Calculated properties

| crystal | space group | case | theory | remark | result |
|---|---|---|---|---|---|
| Sr5Al2Sb6 | Pnma, No. 62 | germanium-for-antimony substitution, site 8d at 0.17 0.56 0.17, in the growth that favours it most | r2SCAN+rVV10 with HSE06 band edges | further charges may be stable | defect formation enthalpy with the Fermi energy at midgap 0.57 eV |
| Sr2Ir4InGe3 | C222, No. 21 | copper-for-germanium substitution (4-fold site), 1 in 9 | LDA | doubtful: it includes the strain energy of another functional's geometry | substitutional energy 1.1 eV |
| LaRhTeO6 | P-31c, No. 163 | - | r2SCAN | - | total magnetic moment per atom 0.0 μB/atom |
| Sc4GaSiC2 | P-6m2, No. 187 | - | r2SCAN | - | K0 101 GPa |
| ZnBeO2 | I-42d, No. 122 | - | r2SCAN | - | elastic constant C11 279 GPa; elastic constant C12 149 GPa; elastic constant C13 148 GPa; elastic constant C33 215 GPa; elastic constant C44 127 GPa; elastic constant C66 119 GPa |
| YbCrO3 | Pnma, No. 62 | (010)-oriented surface, YbO termination above O, from the bulk band edges | r2SCAN | - | surface EA 2.7 eV |
| Fe4AlSb2 | I4/mcm, No. 140 | - | r2SCAN | - | total magnetic moment per atom 1.4 μB/atom |
| Ta4Ru5Zn | P4/mmm | - | r2SCAN | - | Zn-site Vzz -2.03 ×10²¹ V/m²; asymmetry parameter of the electric field gradient at Zn 0.00; Zn quadrupolar coupling magnitude 5.99 MHz; Zn NQR frequency ν_NQR (highest line) 1.80 MHz |
| Mg2ZnGa | P4/mmm, No. 123 | - | r2SCAN | - | plasma frequency 8.97 eV; Fermi-surface rms average of vF 13.0 ×10⁵ m/s; ρ0λ product 8.31 ×10⁻¹⁶ Ω m²; smallest principal plasma frequency 8.83 eV; maximum plasma energy ħω_p 9.25 eV; product of bulk resistivity and mean free path (ρ0λ) along the optimal axis 7.71 ×10⁻¹⁶ Ω m² |
| HfZrO4 | Pc | Zr vacancy, an ordered alloy | HSE06 | v_Zr(0) can rearrange into a lower defect; the host may rearrange around v_Zr(0); v_Zr can rearrange into a lower defect | total magnetic moment in charge state 0 0 μ_B |
| In0.1875Ga0.8125As0.6875Sb0.3125/Al0.4375Ga0.5625As0.4375Sb0.5625 heterostructure, coherently strained to (001)-oriented InP | - | - | HSE06 + spin-orbit coupling | - | conduction band offset of the second layer with respect to the first layer 0.683 eV; valence band offset of the first layer with respect to the second layer 0.0315 eV; calculated band gap Eg of the first layer 0.569 eV; calculated band gap Eg of the second layer 1.28 eV |
| Rb2AuI | P4/mmm, No. 123 | - | WC | - | calculated band gap 1.4 eV |
| Fe6AlGaSi4 | P6/mmm, No. 191 | - | HSE06 | - | total magnetic moment per atom 1.1 μB/atom |
| CaMnCl4 | P2/m, No. 10 | - | r2SCAN+U+rVV10 shifted to the HSE06 gap | - | long-wavelength refractive index 1.74; high-frequency dielectric constant 3.03; index of refraction at 589 nm 1.77; long-wavelength Δn 0.045; refractive-index anisotropy at 589 nm 0.049; Abbe value 43 |
| Ca2YMg9 | R-3m, No. 166 | - | r2SCAN | - | K0 36 GPa |
| Y2AgAu3Al4 | P-4m2 | - | PBEsol + spin-orbit coupling | - | energy below which phonons contribute half of the electrical resistivity at 77 K 10 meV |
| B20 RuSi | - | - | HSE06 + spin-orbit coupling | - | intrinsic S at 600 K 15 μV/K; intrinsic S at 900 K 9 μV/K |
| Li4MnCr3(PO4)4 | Pm, No. 6 | - | r2SCAN+U | - | E_hull 35 meV per atom; ρ 3.44 g cm⁻³ |
| Rb2IrBr2Cl4 | I4/mmm | - | r2SCAN+rVV10 | - | ε2^inter(3 eV) 0.27; ε2^inter(5 eV) 1.1 |
| CuZn2GaTe4 | I-42m, No. 121 | (110)-oriented surface | band alignment (HSE06, as a correction to r2SCAN+rVV10) | - | HER driving force of conduction-band electrons at pH 7 from HSE06 0.44 eV; VBM offset below the O₂/H₂O redox level at pH 7 (HSE06) 0.10 eV; minimum HSE06 band-edge margin of the lowest-energy surface for straddling the water redox potentials at neutral pH 0.10 eV |
| Nd(NH2SO3)3·2H2O | P-1, No. 2 | - | r2SCAN+rVV10 | - | K0 29 GPa |
| Ba2BiBr | R-3m | - | r2SCAN+rVV10 | - | Ba-site Vzz 5.43 ×10²¹ V/m²; asymmetry parameter of the electric field gradient at Ba 0.00; Ba quadrupolar coupling magnitude 31.0 MHz; Ba NQR frequency ν_NQR (highest line) 15.5 MHz; Bi-site Vzz 14.3 ×10²¹ V/m²; asymmetry parameter of the electric field gradient at Bi 0.00 |
| Ca3Si3O8(OH)2 | P-1, No. 2 | n-type carriers | r2SCAN + spin-orbit coupling | - | Seebeck coefficient (1e+18 cm⁻³ doping, 900 K) -544 μV/K; Seebeck coefficient (1e+19 cm⁻³ doping, 900 K) -347 μV/K; Seebeck coefficient (1e+20 cm⁻³ doping, 900 K) -164 μV/K |
| Sr3GaO | Pm-3m, No. 221 | - | r2SCAN | - | average volume per atom 27 Å^3/atom |